DFT results

With r²SCAN, we obtain for La2CuGe2 [C2/m] a Bader volume averaged over La sites of 24.3 Å^3, a Bader volume averaged over Cu sites of 18.4 Å^3 and a Bader volume averaged over Ge sites of 26.2 Å^3. Calculations on Bi2(SO4)3 [P21/c] with r2SCAN shifted to the HSE06 gap with spin–orbit coupling yield a refractive index n for 589 nm light polarised at 9° to the c axis of 1.82, a n(589 nm) nearly ⊥ bc of 1.85 and a n (E ∥ b, λ = 589 nm) of 1.85. With r²SCAN, we obtain for η-Cr3Nb3C (at 300 K) (remark: metallic, and in good metals electrons carry most of the heat; the lattice part leaves out scattering by electrons, so may be too high) a κph of 16 W m⁻¹ K⁻¹, a κ_lat without phonon-isotope scattering of 17 W m⁻¹ K⁻¹, a lattice thermal conductivity including grain-boundary scattering (100 nm grains) of 7.9 W m⁻¹ K⁻¹, a lattice thermal diffusivity αL of 6.1 mm²/s, an isochoric volumetric heat capacity of 2.61 MJ/(m³ K) and a heat-capacity-weighted relative anharmonic linewidth (% of phonon frequency) of 0.19. With GGA-PBEsol, we obtain for a neutral In interstitial in RbNiInCl6 [P312] (27-atom cell) a theoretical width of the largest electronic gap close to EF of 0.882 eV and a theoretical electronic gap between occupied and empty levels of 0.000 eV. With r2SCAN+rVV10, we obtain for P63/mmc WS2(0001) on P63/mmc SrIn2P2(0001) a work of separation W_sep of 0.48 J m-2, a shortest film–substrate distance of 2.82 angstrom and a dipole potential step across the interface of 0.39 eV. Calculations on trigonal Pd2LuBaP2 [#164] with PET-OMat-S (machine-learned potential) yield a ΔHf of -1.10 eV/atom. With r²SCAN, we obtain for the (11-20) facet of rhombohedral RuAuF6 [#148] (F termination above F, F and AuRu) a surface relaxation Δz of the outer F atoms (relative to the slab center, outward positive) of -0.73 angstrom. With r²SCAN, we obtain for SrGe2F6 [C2/c] a distance to the convex hull of 87 meV/atom, a crystal binding energy relative to isolated atoms of 4.52 eV/atom and a ρ_calc of 3.40 g cm⁻³. With AM05, we obtain for a neutral P vacancy (site 2 of 4) in trigonal Zr3HfP4 [#156] (32-atom cell, from the pure elements) (remark: doubtful: it includes the strain energy of another functional's geometry) an E_f of 3.86 eV. With r²SCAN, we obtain for monoclinic Rh3CrO6 [#7] a Λ50 at 300 K (phonon BTE, r2SCAN) of 224.2 nm and a four-phonon scattering fraction for heat-carrying modes at 300 K from the Boltzmann transport equation with r2SCAN of 2.0 %. Calculations on Sr2Cu2ZrS5 [C2/m] with r2SCAN with spin–orbit coupling (remark: The undoped crystal's own electrons and holes change the coefficient by 10 μV/K or more up to 10¹⁸ per cm³ at 300 K, up to 10¹⁹ at 600 K and up to 10²⁰ at 900 K, and the second set's often at heavier doping and lower temperature too. Those values, of which some even have their sign reversed, hang on the gap, and on giving electrons and holes the same relaxation time. r2SCAN usually makes a gap too narrow. HSE06 gives these bands a gap of 0.91 eV) yield a thermopower of the undoped material at 300 K assuming DOS-proportional scattering of -209 μV K⁻¹, a thermopower of the undoped material at 600 K assuming DOS-proportional scattering of -143 μV K⁻¹ and a thermopower of the undoped material at 900 K assuming DOS-proportional scattering of -127 μV K⁻¹. Calculations on tetragonal Ru2PO5 [#141] with GGA-PBEsol (remark: doubtful) yield a 589 nm reflectivity of 36.11 % and a refractive index at a wavelength of 589 nm of 2.764. Calculations on NiCu7 [R-3m] with r2SCAN, for the best-conducting or the mean polarisation (remark: above a zero of ε1 at 4.70 eV that is too damped to count) yield a ħω_p of the lowest plasmon (most conductive polarisation or polarisation average) of 10.54 eV. Calculations on a Cr substitutional on Ga in rhombohedral IGZO (ZnInGaO4) [#160] with r2SCAN, against HSE06's band edges yield a donor level below the CBM of 1.05 eV, a deepest defect level measured from the nearest band edge of 1.05 eV, a peak emission energy Eem of the defect of 0.99 eV and a defect capture barrier Eb (classical) of 0.25 eV. With r²SCAN, we obtain for orthorhombic ZnRhY [#62] a 4d orbital population per Y atom (occupied states) of 2.1, a mean energy of the filled yttrium 4d states measured from the Fermi level of -2.47 eV, a 4d orbital population per Rh atom (occupied states) of 8.7, a mean energy of the filled rhodium 4d states measured from the Fermi level of -2.37 eV, a 3d orbital population per Zn atom (occupied states) of 10 and a mean energy of the filled zinc 3d states measured from the Fermi level of -7.25 eV. Calculations on Pb2HgSSe2 [I4mm] with r²SCAN yield a DOS near EF (about ±0.2 eV) of 0.127 states/eV per atom.